{"formula": "La2MgPd2 (100)", "sg": "P4/mbm, no. 127", "case": "top layer Mg, then Pd and, on the other side, top layer Pd, then La", "xc": "DFT (r2SCAN)", "mean specific surface energy [J/m2]": 0.97, "mean tensile surface stress τ (in-plane average) [N/m]": 0.5}
{"formula": "In3SeS3 (211)", "sg": "I-43m, no. 217", "case": "top layer In2S2, then In3SeS3 and, on the other side, top layer 2 S, then In3SeS3", "xc": "DFT (r2SCAN)", "mean specific surface energy [J/m2]": 0.28, "mean tensile surface stress τ (in-plane average) [N/m]": 0.3}
{"formula": "Ni3PtSi2 (001)", "sg": "P4mm, no. 99", "case": "top layer Ni, then Si and, on the other side, top layer Pt, then Si", "xc": "DFT (r2SCAN)", "mean specific surface energy [J/m2]": 1.82, "mean tensile surface stress τ (in-plane average) [N/m]": 2.8}
{"formula": "YRu2Zn20 (100)", "sg": "Fd-3m, no. 227", "case": "top layer YZn4, then 2 Zn and, on the other side, top layer 2 Zn, then 4 Zn", "xc": "DFT (r2SCAN)", "mean specific surface energy [J/m2]": 1.42, "mean tensile surface stress τ (in-plane average) [N/m]": 0.8}
{"formula": "YPt5Al2", "sg": "I4/mmm", "case": "(103) surface, ending in Pt over Y and, on the other side, ending in Al over Pt", "xc": "DFT (r2SCAN)", "mean specific surface energy [J/m2]": 1.95, "mean tensile surface stress τ (in-plane average) [N/m]": 1.2}
{"formula": "Y2IrPtIn4 (100)", "sg": "Amm2, no. 38", "case": "top layer half a layer of In, then In and YIr and, on the other side, top layer half a layer of In, then YPt", "xc": "DFT (r2SCAN)", "mean specific surface energy [J/m2]": 1.31, "mean tensile surface stress τ (in-plane average) [N/m]": 2.1}
{"formula": "SnTaS2 (0001)", "sg": "P6_3/mmc, no. 194", "case": "top layer S, then Ta and, on the other side, top layer Sn, then S", "xc": "DFT (r2SCAN)", "mean specific surface energy [J/m2]": 0.40, "mean tensile surface stress τ (in-plane average) [N/m]": -0.6}
{"formula": "Y3VO7 (110)", "sg": "C222_1, no. 20", "case": "top layer O, then 2 O and, on the other side, top layer O, then O and O", "xc": "DFT (r2SCAN)", "mean specific surface energy [J/m2]": 0.93, "energy of occupied surface states above the valence band maximum [eV]": 0.42, "mean tensile surface stress τ (in-plane average) [N/m]": 1.4}